Compound & Space group & System & experiment & Functional & Remark & Result \\
\hline
Rh$_2$Ir$_7$ & P-31m, trigonal & - & - & r2SCAN & - & ΔE$_{hull}$ 3 meV per atom; E$_{coh}$ 6.77 eV atom⁻¹; DOS at the Fermi level 0.90 per eV per atom; γ$_{band}$ 19.17 mJ/(mol K²); calculated density 20.31 g/cm³; formation energy E$_f$ calculated with spin–orbit coupling (SOC) -0.024 eV atom⁻¹ \\
V$_2$MoCr & Fm-3m, cubic & - & - & PET-OMAD-S (machine-learned potential) & - & lowest Γ-point phonon frequency excluding acoustic modes (imaginary reported as negative) 225.6 cm^-1; average linear thermal expansion coefficient at 300 K 7.232 10⁻⁶/K; thermodynamic Grüneisen parameter γ$_{th}$ at 300 K 1.586; isobaric heat capacity at 300 K 91.36 J/(mol K); 298.15 K entropy 102.80 J/(mol K) \\
Rh$_4$Pd & Immm, orthorhombic & - & - & r2SCAN & - & ΔE$_{hull}$ 54 meV per atom; E$_{coh}$ 5.12 eV atom⁻¹; DOS at the Fermi level 1.39 per eV per atom; γ$_{band}$ 16.35 mJ/(mol K²); calculated density 12.34 g/cm³ \\
Ca3Au2Ge4 & C2/m & - & - & r2SCAN & - & ΔE$_{hull}$ 30 meV per atom; E$_{coh}$ 3.86 eV atom⁻¹; DOS at the Fermi level 0.40 per eV per atom; γ$_{band}$ 8.55 mJ/(mol K²); calculated density 6.50 g/cm³; formation energy E$_f$ calculated with spin–orbit coupling (SOC) -0.696 eV atom⁻¹ \\
Sr3ScSn2O9 & P-3m1 & - & - & r2SCAN & - & ΔE$_{hull}$ 61 meV per atom; E$_{coh}$ 5.42 eV atom⁻¹; DOS at the Fermi level 0.33 per eV per atom; γ$_{band}$ 11.7 mJ/(mol K²); calculated density 5.63 g/cm³; formation energy E$_f$ calculated with spin–orbit coupling (SOC) -2.651 eV atom⁻¹ \\
Ta2RuN3 & P-62m & (10-10) surface, 8.9 Å film & - & PBEsol+DMFT & - & coefficient of the T-linear term in the electronic heat capacity 8.208 mJ/(mol K²) \\
Sc$_5$GaSb$_2$ & I4/mcm, tetragonal & - & - & r2SCAN & - & ΔE$_{hull}$ 0.0 meV per atom; E$_{coh}$ 4.37 eV atom⁻¹; DOS at the Fermi level 0.59 per eV per atom; γ$_{band}$ 11.04 mJ/(mol K²); calculated density 5.07 g/cm³; formation energy E$_f$ calculated with spin–orbit coupling (SOC) -0.864 eV atom⁻¹ \\
CaNi2Al4 & Pnma & - & - & r2SCAN & - & ΔE$_{hull}$ 122 meV per atom; E$_{coh}$ 4.10 eV atom⁻¹; DOS at the Fermi level 0.37 per eV per atom; γ$_{band}$ 6.09 mJ/(mol K²); calculated density 3.98 g/cm³ \\
Ti5Zn2Ga & I4/mmm & - & - & r2SCAN & - & ΔE$_{hull}$ 12 meV per atom; E$_{coh}$ 3.94 eV atom⁻¹; DOS at the Fermi level 0.64 per eV per atom; γ$_{band}$ 12.08 mJ/(mol K²); calculated density 5.76 g/cm³ \\
Ca$_3$LaFe$_4$C$_4$ & I4mm, tetragonal & - & - & PBEsol+DMFT & - & coefficient of the T-linear term in the electronic heat capacity 25.68 mJ/(mol K²) \\
Mg$_2$AuGa$_8$ & P4/mmm, tetragonal & - & - & r2SCAN & - & ΔE$_{hull}$ 119 meV per atom; E$_{coh}$ 2.73 eV atom⁻¹; DOS at the Fermi level 0.39 per eV per atom; γ$_{band}$ 10.1 mJ/(mol K²); calculated density 6.66 g/cm³; formation energy E$_f$ calculated with spin–orbit coupling (SOC) -0.053 eV atom⁻¹ \\
Zn$_2$Be$_8$PoTe$_9$ & Pm, monoclinic & - & - & r2SCAN+rVV10, harmonic & - & band-edge frequency ratio f$_{upper}$/f$_{lower}$ of the first phononic bandgap calculated with r2SCAN (1 if no gap exists) 1.2; phonon zero-point energy computed with the r2SCAN functional 45.3 meV per atom; lattice vibrational entropy (r2SCAN, T = 298 K) 596 J/(mol K) \\
Hf$_3$BN$_2$ & Cmcm, orthorhombic & - & - & r2SCAN, quasi-harmonic to first order, at constant pressure, with the electrons' part, if any & - & heat capacity at constant pressure at 300 K (r2SCAN) 120.0 J/(mol K) \\
Cu$_6$TaVS$_8$ & P-4m2, tetragonal & - & - & r2SCAN & - & vibrational contribution to the entropy at 50 K 51 J/(mol K); vibrational contribution to the entropy at 100 K 152 J/(mol K); vibrational contribution to the entropy at 200 K 334 J/(mol K); vibrational contribution to the entropy at 298 K 470 J/(mol K); vibrational contribution to the entropy at 600 K 731 J/(mol K); vibrational contribution to the entropy at 1000 K 931 J/(mol K) \\
CuAu-ordered CuInTe2 & P-4m2 & - & CuInTe2 (I-42d): linear thermal expansion coefficient 7.1 10⁻⁶/K, standard entropy 180.8 J/(mol K) (298 K, integrated from measured Cp, low-temperature calorimetry) & PBEsol & - & lowest Γ-point phonon frequency excluding acoustic modes (imaginary reported as negative) 45.78 cm^-1; average linear thermal expansion coefficient at 300 K 7.943 10⁻⁶/K; thermodynamic Grüneisen parameter γ$_{th}$ at 300 K 0.904; isobaric heat capacity at 300 K 97.36 J/(mol K); 298.15 K entropy 173.28 J/(mol K) \\
Co$_4$FeVS$_8$ & R3m, rhombohedral & - & - & PBEsol+DMFT & - & coefficient of the T-linear term in the electronic heat capacity 45.63 mJ/(mol K²) \\
orthorhombic Ca$_2$Si & - & - & - & r2SCAN, quasi-harmonic to first order, at constant pressure, with the electrons' part, if any & - & heat capacity at constant pressure at 300 K (r2SCAN) 71.4 J/(mol K) \\
Cu$_2$InBSe$_4$ & I-4, tetragonal & - & - & PBEsol & - & average linear thermal expansion coefficient at 300 K 8.505 10⁻⁶/K; thermodynamic Grüneisen parameter γ$_{th}$ at 300 K 1.063; isobaric heat capacity at 300 K 182.64 J/(mol K); 298.15 K entropy 270.64 J/(mol K) \\
MgNi$_2$O$_4$ & I4$_1$/a, tetragonal & - & - & r2SCAN+U & - & average atomic volume at 300 K 10.03 Å³/atom; ρ(300 K) 4.86 g/cm³; bulk modulus K$_0$ in the static approximation 177 GPa; bulk modulus at 0 K 171 GPa; bulk modulus at 300 K 169 GPa; heat capacity at constant pressure (T = 300 K) 128.1 J/(mol K) \\
LiMn3Se2S4 & P-3m1 & - & - & r2SCAN+rVV10 & - & ΔE$_{hull}$ 28 meV per atom; E$_{coh}$ 3.86 eV atom⁻¹; DOS at the Fermi level 0.33 per eV per atom; γ$_{band}$ 7.7 mJ/(mol K²); calculated density 4.22 g/cm³ \\
Ba$_2$Ni$_2$Sn$_2$N & C2/m, monoclinic & - & - & r2SCAN & - & ΔE$_{hull}$ 0.0 meV per atom; E$_{coh}$ 4.10 eV atom⁻¹; DOS at the Fermi level 0.43 per eV per atom; γ$_{band}$ 7.07 mJ/(mol K²); calculated density 6.24 g/cm³; formation energy E$_f$ calculated with spin–orbit coupling (SOC) -0.576 eV atom⁻¹ \\
KAl(BH$_4$)$_4$ & Fddd, orthorhombic & - & - & r2SCAN & - & vibrational contribution to the entropy at 50 K 29 J/(mol K); vibrational contribution to the entropy at 100 K 77 J/(mol K); vibrational contribution to the entropy at 200 K 167 J/(mol K); vibrational contribution to the entropy at 298 K 244 J/(mol K); vibrational contribution to the entropy at 600 K 436 J/(mol K); vibrational contribution to the entropy at 1000 K 629 J/(mol K) \\
amorphous Si66Ti25Sr9 oxide & - & - & - & r2SCAN+rVV10 & a learned potential made the glass & vibrational entropy S$_{vib}$ at 300 K 1.92 k_B per atom; ZPVE 93.7 meV per atom \\
Hf4VIr3 & I4/mmm & - & - & r2SCAN & - & ΔE$_{hull}$ 62 meV per atom; E$_{coh}$ 7.23 eV atom⁻¹; DOS at the Fermi level 0.60 per eV per atom; γ$_{band}$ 11.28 mJ/(mol K²); calculated density 16.1 g/cm³; formation energy E$_f$ calculated with spin–orbit coupling (SOC) -0.806 eV atom⁻¹ \\
Ba$_3$YRhO$_6$ & R-3c, rhombohedral & - & - & r2SCAN & - & vibrational contribution to the entropy at 50 K 23 J/(mol K); vibrational contribution to the entropy at 100 K 80 J/(mol K); vibrational contribution to the entropy at 200 K 189 J/(mol K); vibrational contribution to the entropy at 298 K 276 J/(mol K); vibrational contribution to the entropy at 600 K 451 J/(mol K); vibrational contribution to the entropy at 1000 K 587 J/(mol K) \\
SnSi5 & Imm2 & - & - & r2SCAN & - & lowest Γ-point phonon frequency excluding acoustic modes (imaginary reported as negative) 99.57 cm^-1; average linear thermal expansion coefficient at 300 K 3.423 10⁻⁶/K; thermodynamic Grüneisen parameter γ$_{th}$ at 300 K 0.562; isobaric heat capacity at 300 K 124.20 J/(mol K); 298.15 K entropy 134.88 J/(mol K) \\
CrB-type HfPt & - & - & - & r2SCAN & - & heat capacity at constant pressure (T = 300 K) 50.0 J/(mol K); specific heat capacity at 300 K 0.134 kJ/(kg K); C$_{el}$ 0.6 J/(mol K) \\
Ru6ZnSi & P4/mmm & - & - & PBEsol+DMFT & - & coefficient of the T-linear term in the electronic heat capacity 25.976 mJ/(mol K²) \\
Mg$_2$Ni$_4$AsP$_3$ & Amm2, orthorhombic & under +1.8% shear between [100] and [001] & - & PBEsol+DMFT & - & coefficient of the T-linear term in the electronic heat capacity 11.26 mJ/(mol K²) \\
TaCo$_2$Te$_3$ & P2$_1$/m, monoclinic & - & - & PBEsol+DMFT & - & coefficient of the T-linear term in the electronic heat capacity 32.124 mJ/(mol K²) \\
RuNi$_5$Cu$_4$ & P4/mmm, tetragonal & - & - & PBEsol+DMFT & - & coefficient of the T-linear term in the electronic heat capacity 35.50 mJ/(mol K²) \\
YAl & Pm-3m, cubic & - & - & PET-OMAD-S (machine-learned potential) & - & average linear thermal expansion coefficient at 300 K 13.65 10⁻⁶/K; thermodynamic Grüneisen parameter γ$_{th}$ at 300 K 1.448; isobaric heat capacity at 300 K 47.48 J/(mol K); 298.15 K entropy 65.10 J/(mol K) \\